DFT results

melt-quenched amorphous Ti0.56Zr0.44O2 | r2SCAN+rVV10 (remark: a learned potential made the glass) | vibrational entropy S_vib at 300 K 2.08 k_B per atom | ZPE 72.5 meV atom⁻¹
melt-quenched amorphous As9S6Si14Te71 | r2SCAN+rVV10 (remark: a learned potential made the glass) | vibrational entropy S_vib at 300 K 5.44 k_B per atom | ZPE 25.3 meV atom⁻¹
amorphous Zn58Ga22W20 oxide | r2SCAN+rVV10 (remark: a learned potential made the glass) | vibrational entropy S_vib at 300 K 2.72 k_B per atom | ZPE 66.0 meV atom⁻¹
melt-quenched amorphous Si48Te52 | r2SCAN+rVV10 (remark: a learned potential made the glass) | vibrational entropy S_vib at 300 K 4.34 k_B per atom | ZPE 37.3 meV atom⁻¹
melt-quenched amorphous Ti0.6Bi0.4O1.8 | r2SCAN+rVV10 (remark: a learned potential made the glass) | vibrational entropy S_vib at 300 K 2.62 k_B per atom | ZPE 64.9 meV atom⁻¹
melt-quenched amorphous SiAlOxNy (Si:Al = 87:13, O:N = 24:76) | r2SCAN+rVV10 (remark: a learned potential made the glass) | vibrational entropy S_vib at 300 K 1.29 k_B per atom | ZPE 109 meV atom⁻¹
amorphous Ta63Ti37 oxide | r2SCAN+rVV10 (remark: a learned potential made the glass) | vibrational entropy S_vib at 300 K 2.33 k_B per atom | ZPE 72.8 meV atom⁻¹
amorphous As50Sb10Sn10Te30 | r2SCAN+rVV10 (remark: a learned potential made the glass) | vibrational entropy S_vib at 300 K 5.36 k_B per atom | ZPE 22.2 meV atom⁻¹
melt-quenched amorphous AlSiHfOxNy (Al:Si:Hf = 52:35:13, O:N = 50:50) | r2SCAN+rVV10 (remark: a learned potential made the glass) | vibrational entropy S_vib at 300 K 1.59 k_B per atom | ZPE 95.2 meV atom⁻¹
melt-quenched amorphous As42Ge18Te40 | r2SCAN+rVV10 (remark: a learned potential made the glass) | vibrational entropy S_vib at 300 K 5.17 k_B per atom | ZPE 24.1 meV atom⁻¹
melt-quenched amorphous In0.49Sn0.37Si0.14O1.755 | r2SCAN+rVV10 (remark: a learned potential made the glass) | vibrational entropy S_vib at 300 K 2.42 k_B per atom | ZPE 70.3 meV atom⁻¹
melt-quenched amorphous AlLaOxNy (Al:La = 58:42, O:N = 53:47) | r2SCAN+rVV10 (remark: a learned potential made the glass) | vibrational entropy S_vib at 300 K 2.29 k_B per atom | ZPE 73.4 meV atom⁻¹
melt-quenched amorphous Hf0.58Nb0.2Y0.12La0.1O1.99 | r2SCAN+rVV10 (remark: a learned potential made the glass) | vibrational entropy S_vib at 300 K 2.50 k_B per atom | ZPE 66.3 meV atom⁻¹
amorphous Ni82P18 | r2SCAN (remark: a learned potential made the glass) | vibrational entropy S_vib at 300 K 3.49 k_B per atom | ZPE 39.7 meV atom⁻¹
amorphous Si58B42 oxynitride with 36% N | r2SCAN+rVV10 (remark: a learned potential made the glass) | vibrational entropy S_vib at 300 K 1.42 k_B per atom | ZPE 118 meV atom⁻¹
amorphous Zr51Bi49 oxide | r2SCAN+rVV10 (remark: a learned potential made the glass) | vibrational entropy S_vib at 300 K 2.87 k_B per atom | ZPE 58.4 meV atom⁻¹